KInI2 (space group R3m) was studied in SevenNet-l3i5 (machine-learned potential), where its cell volume (hexagonal axes, Z = 3) equals 548.2 Å³.
Ta2NbPt (space group Fm-3m) was studied in rev-vdW-DF2, where its cell volume (Z = 4) equals 272.7 Å³ and its volume per atom equals 17.04 Å³.